First-principles data

Task: estimate the DFT (r2SCAN) result for Ca3InP3 (Pnma).
Answer: 50 K vibrational entropy 17.5 J/(mol K), 100 K vibrational entropy 65.1 J/(mol K), 200 K vibrational entropy 152.6 J/(mol K), 298 K vibrational entropy 214.9 J/(mol K), 600 K vibrational entropy 331.8 J/(mol K) and 1000 K vibrational entropy 420.0 J/(mol K)

Q: What does DFT (r2SCAN) give for Pd5Ga2Ge (Pbam)?
A: The energy above hull (E$_{hull}$) is 44 meV per atom, the atomization energy per atom is 4.31 eV per atom, the total DOS at the Fermi energy is 0.38 per eV per atom, the bare Sommerfeld coefficient is 7.12 mJ/(mol K²) and the density ρ is 10.42 g/cm³.

Q: What does DFT (r2SCAN) give for Cs2Sb3O8 (C2/m)?
A: The energy above hull (E$_{hull}$) is 111 meV per atom, the atomization energy per atom is 4.01 eV per atom, the total DOS at the Fermi energy is 0.13 per eV per atom, the bare Sommerfeld coefficient is 3.9 mJ/(mol K²), the density ρ is 5.18 g/cm³ and the ΔE$_{f}$ with SOC is -1.564 eV per atom.

Task: estimate the r²SCAN+U result for AgCrF4 (P21/c).
Answer: heat capacity C$_{v}$ at 50 K 33.0 J/(mol K), heat capacity C$_{v}$ at 100 K 66.6 J/(mol K), heat capacity C$_{v}$ at 200 K 106.8 J/(mol K), heat capacity C$_{v}$ at 298 K 125.4 J/(mol K), heat capacity C$_{v}$ at 600 K 142.8 J/(mol K) and heat capacity C$_{v}$ at 1000 K 147.0 J/(mol K)

Q: What does DFT (r2SCAN) give for TmAsS (Pnma)?
A: The heat capacity C$_{v}$ at 50 K is 21.0 J/(mol K), the heat capacity C$_{v}$ at 100 K is 46.2 J/(mol K), the heat capacity C$_{v}$ at 200 K is 64.8 J/(mol K), the heat capacity C$_{v}$ at 298 K is 69.9 J/(mol K), the heat capacity C$_{v}$ at 600 K is 73.5 J/(mol K) and the heat capacity C$_{v}$ at 1000 K is 74.4 J/(mol K).

Task: estimate the DFT (r2SCAN) result for SnMoO$_{4}$ (Cmmm).
Answer: energy above hull (E$_{hull}$) 98 meV per atom, atomization energy per atom 5.27 eV per atom, total DOS at the Fermi energy 0.24 per eV per atom, bare Sommerfeld coefficient 3.42 mJ/(mol K²), density ρ 6.52 g/cm³ and ΔE$_{f}$ with SOC -1.887 eV per atom

Q: What does DFT (r2SCAN) give for ZrVP (P4/nmm)?
A: The energy above hull (E$_{hull}$) is 12 meV per atom, the atomization energy per atom is 5.79 eV per atom, the total DOS at the Fermi energy is 0.60 per eV per atom, the bare Sommerfeld coefficient is 4.23 mJ/(mol K²) and the density ρ is 6.24 g/cm³.

Measurements on PrBr3 (P63/m) find a standard entropy of 192.4 J/(mol K) (298.15 K).
Q: What does r²SCAN+rVV10 give for PrBr$_{3}$ (praseodymium tribromide) (P6$_{3}$/m)?
A: The 50 K vibrational entropy is 24.8 J/(mol K), the 100 K vibrational entropy is 69.2 J/(mol K), the 200 K vibrational entropy is 130.4 J/(mol K), the 298 K vibrational entropy is 168.4 J/(mol K), the 600 K vibrational entropy is 237.2 J/(mol K) and the 1000 K vibrational entropy is 288.0 J/(mol K).

Q: What does r²SCAN+U give for Sr$_{4}$CoNbO$_{8}$ (Cmmm)?
A: The heat capacity C$_{v}$ at 50 K is 46 J/(mol K), the heat capacity C$_{v}$ at 100 K is 129 J/(mol K), the heat capacity C$_{v}$ at 200 K is 232 J/(mol K), the heat capacity C$_{v}$ at 298 K is 281 J/(mol K), the heat capacity C$_{v}$ at 600 K is 328 J/(mol K) and the heat capacity C$_{v}$ at 1000 K is 342 J/(mol K).

Q: What does r²SCAN, harmonic give for Ca$_{18}$Mg$_{5}$PtO$_{24}$ (P$\bar{1}$)?
A: The ratio of the frequencies just above and just below the lowest phonon gap in r2SCAN (1 for a gapless spectrum) is 1, the zero-point energy (r2SCAN) is 56.5 meV per atom and the vibrational entropy S$_{vib}$ at 298 K (r2SCAN) is 960 J/(mol K).

Task: estimate the r²SCAN+rVV10 result for La$_{6}$Sn$_{2}$ON (Fm$\bar{3}$m).
Answer: energy above hull (E$_{hull}$) 0.0 meV per atom, atomization energy per atom 5.46 eV per atom, total DOS at the Fermi energy 0.77 per eV per atom, bare Sommerfeld coefficient 18.1 mJ/(mol K²), density ρ 7.05 g/cm³ and ΔE$_{f}$ with SOC -1.467 eV per atom

Task: estimate the a learned potential, quasi-harmonic to first order, at constant pressure, without any electrons' part, on a structure that the potential relaxed and DFT didn't result for Sc$_{2}$TiB$_{4}$N (R$\bar{3}$m).
Answer: MLIP-predicted specific heat at constant pressure at 300 K 130.4 J/(mol K)

Q: What does DFT (r2SCAN) give for SrY$_{2}$Pt$_{9}$ (R$\bar{3}$m)?
A: The energy above hull (E$_{hull}$) is 33 meV per atom, the atomization energy per atom is 6.03 eV per atom, the total DOS at the Fermi energy is 0.72 per eV per atom, the bare Sommerfeld coefficient is 20.4 mJ/(mol K²), the density ρ is 15.01 g/cm³ and the ΔE$_{f}$ with SOC is -0.908 eV per atom.

As measured, Mg2Ni (P6222) has a density of 3.43 g/cm³ (hexagonal, calculated from unit cell).
Task: estimate the DFT (r2SCAN) result for hexagonal Mg2Ni (P6222).
Answer: energy above hull (E$_{hull}$) 0.0 meV per atom, atomization energy per atom 2.81 eV per atom, total DOS at the Fermi energy 0.47 per eV per atom, bare Sommerfeld coefficient 3.30 mJ/(mol K²) and density ρ 3.55 g/cm³

Task: estimate the DFT (r2SCAN) result for Mg$_{6}$Rh$_{5}$Bi (Immm).
Answer: energy above hull (E$_{hull}$) 42 meV per atom, atomization energy per atom 3.73 eV per atom, total DOS at the Fermi energy 0.30 per eV per atom, bare Sommerfeld coefficient 8.5 mJ/(mol K²), density ρ 7.51 g/cm³ and ΔE$_{f}$ with SOC -0.405 eV per atom

Task: estimate the r²SCAN, harmonic result for CaCuIn$_{5}$ (P4/mmm).
Answer: ratio of the frequencies just above and just below the lowest phonon gap in r2SCAN (1 for a gapless spectrum) 1.19, zero-point energy (r2SCAN) 19.1 meV per atom and vibrational entropy S$_{vib}$ at 298 K (r2SCAN) 318.5 J/(mol K)

Task: estimate the PBEsol+DMFT result for Hf$_{2}$MnRu (Fm$\bar{3}$m).
Answer: electronic specific heat coefficient 18.400 mJ/(mol K²)

Task: estimate the PBEsol+DMFT result for Fe2NiB (I-4) (-0.5% uniaxial strain along [001]).
Answer: electronic specific heat coefficient 64.92 mJ/(mol K²)

Task: estimate the DFT (r2SCAN) result for V$_{3}$Mn$_{2}$ (P4/mmm).
Answer: energy above hull (E$_{hull}$) 8 meV per atom, atomization energy per atom 4.26 eV per atom, total DOS at the Fermi energy 0.56 per eV per atom, bare Sommerfeld coefficient 6.60 mJ/(mol K²) and density ρ 6.72 g/cm³

Q: What does DFT (r2SCAN) give for TiRhPdGa (F-43m)?
A: The energy above hull (E$_{hull}$) is 60 meV per atom, the atomization energy per atom is 5.02 eV per atom, the total DOS at the Fermi energy is 0.79 per eV per atom, the bare Sommerfeld coefficient is 7.48 mJ/(mol K²) and the density ρ is 9.35 g/cm³.

Q: What does DFT (r2SCAN) give for Hf$_{4}$AlSnC$_{2}$ (P$\bar{6}$m2)?
A: The energy above hull (E$_{hull}$) is 25 meV per atom, the atomization energy per atom is 6.75 eV per atom, the total DOS at the Fermi energy is 0.31 per eV per atom, the bare Sommerfeld coefficient is 5.76 mJ/(mol K²), the density ρ is 10.84 g/cm³ and the ΔE$_{f}$ with SOC is -0.807 eV per atom.

Q: What does PBEsol+DMFT give for PdPt3Te5Se3 (R3)?
A: The electronic specific heat coefficient is 13.10 mJ/(mol K²).

Q: What does DFT (r2SCAN) give for BaPt$_{5}$Au$_{7}$ (Imm2)?
A: The energy above hull (E$_{hull}$) is 30 meV per atom, the atomization energy per atom is 4.42 eV per atom, the total DOS at the Fermi energy is 0.45 per eV per atom, the bare Sommerfeld coefficient is 13.8 mJ/(mol K²), the density ρ is 17.06 g/cm³ and the ΔE$_{f}$ with SOC is -0.221 eV per atom.

Task: estimate the r²SCAN, quasi-harmonic to first order, at constant pressure, with the electrons' part, if any result for Ti$_{2}$Cu$_{2}$B$_{3}$ (Cmcm).
Answer: C$_{p}$(300 K) from r2SCAN 128.1 J/(mol K)